Ta₃Ti₃In₂ (I4mm, No. 107)
functional: r2SCAN+rVV10+SOC
cell volume: 290.4 Å³
number of atoms in the cell: 16

VB (vanadium monoboride) (I4₁/amd, No. 141)
functional: DFT (PBEsol)
unit cell volume (16 atoms): 141.5 Å³

Hf₄Sn₂Bi₅Sb (Fmm2, No. 42)
functional: HSE06 hybrid DFT
cell volume V (48 atoms): 1214 Å³

Sn₃Ge₅ (P-43m, No. 215)
functional: GFN1-xTB (tight binding)
conventional cell volume: 216.7 Å³
number of formula units Z: 1
volume per atom: 27.09 Å³

CdCO2I2 (P21/c)
functional: r2SCAN+rVV10
cell volume V: 311.9 Å³
number of formula units Z: 2

K₃GdF₆ (P2₁/c, No. 14)
functional: PBE+D3
unit cell volume (20 atoms): 383.8 Å³

W₅Mo₄ (I4/mmm, No. 139)
functional: MACE-MPA-0 (machine-learned potential)
cell volume: 285.7 Å³
number of atoms in the cell: 18

SnGe₂S₃ (Immm, No. 71)
functional: PET-OMat-S (machine-learned potential)
cell volume (Z = 2): 260.9 Å³
volume per atom: 21.74 Å³

BaInP (P3m1, No. 156)
functional: DFT (PBEsol)
cell volume V: 90.42 Å³
number of atoms in the cell: 3

cubic caesium tin bromide (Pm-3m, No. 221)
functional: MACE-MPA-0 (machine-learned potential)
conventional cell volume: 203.8 Å³
number of atoms in the cell: 5

CoAg (P-6m2)
functional: PET-OMat-S (machine-learned potential)
conventional cell volume (Z = 1): 29.10 Å³

AuCrTiMoO₆ (Pmmm, No. 47)
functional: r2SCAN+U
volume of the conventional unit cell: 129.2 Å³
number of formula units Z: 1

Ba6Pt2NBr3 (C2/m)
functional: r2SCAN+rVV10
conventional cell volume (24 atoms): 792.0 Å³

PbF3 (P1)
functional: r2SCAN meta-GGA
unit cell volume (Z = 2): 118.3 Å³

PbSnF₂I₂ (P4mm, No. 99)
functional: r2SCAN meta-GGA
cell volume V (6 atoms): 161.9 Å³

In₂MoO₆ (P4₂/mnm, No. 136)
functional: r2SCANh
cell volume V (Z = 2): 219.1 Å³

Ti7Ru3Al4 (P4mm)
functional: MACE-MPA-0 (machine-learned potential)
unit-cell volume: 219.2 Å³
number of atoms in the cell: 14
volume per atom: 15.66 Å³

TlIO₃ (thallium iodate) (R3m, No. 160)
functional: r2SCAN meta-GGA
volume of the unit cell (hexagonal axes, 15 atoms): 278.2 Å³

Ba2SbAs (Cm)
functional: r2SCAN+rVV10
conventional cell volume: 290.6 Å³
number of atoms in the cell: 8

CaTi₂C₁₄S₄ (P-1, No. 2)
functional: r2SCAN meta-GGA
unit cell volume (Z = 3): 837.9 Å³

NaH₄WNS₄ (I-4, No. 82)
functional: optPBE-vdW
conventional cell volume (22 atoms): 421.2 Å³

Ca₂LaSc (P4mm, No. 99)
functional: HISS
volume of the unit cell (Z = 1): 152.6 Å³

HgInAsSe (Cm)
functional: PET-OMat-S (machine-learned potential)
unit cell volume: 242.0 Å³
number of atoms in the cell: 8
volume per atom: 30.25 Å³

AgSbS₂ (silver antimony disulfide) (I4₁/amd, No. 141)
functional: DFT (PBEsol)
unit cell volume: 324.1 Å³
number of atoms in the cell: 16

Zr₅Cd (P4/mmm, No. 123)
functional: DFT (PBEsol)
unit cell volume (6 atoms): 130.8 Å³

Rh₇PdZn₆Te (P3m1, No. 156)
functional: r2SCAN meta-GGA
conventional cell volume (15 atoms): 210.3 Å³

HfTi3O8 (Pmmm)
functional: MACE-MPA-0 (machine-learned potential)
cell volume V (12 atoms): 134.5 Å³

Ba₂SnSe₃F₂ (Pnma, No. 62)
functional: r2SCAN+rVV10
unit cell volume: 809.9 Å³
number of atoms in the cell: 32
volume per atom: 25.31 Å³

BaSrPo₂ (P4/mmm, No. 123)
functional: HSE06 hybrid DFT
unit cell volume: 173.4 Å³
number of formula units Z: 1

orthorhombic palladium disulfide
functional: rVV10
volume of the unit cell: 237.8 Å³
number of atoms in the cell: 12

2H-gallium(III) antimonide
functional: r2SCAN meta-GGA
volume of the conventional unit cell: 115.3 Å³
number of formula units Z: 2

CsCuZrN₂ (P-4m2, No. 115)
functional: DFT (PBEsol)
volume of the conventional unit cell (Z = 1): 96.33 Å³